Calculated properties

As measured, LiAl (Fd-3m) has a = 6.38 Å (δ, precipitate in Al-Li alloys) and a density of 1.725 g/cm³ (δ, cubic). We ran GGA-PBEsol on beta-lithium aluminide [Fd-3m] and found that its lattice constant a is 6.320 angstrom, its calculated density is 1.785 g/cc, its mean distance to the closest neighbouring atom is 2.736 angstrom and its mean separation ⟨d⟩ between aluminum and its 8 closest neighbors is 2.736 angstrom.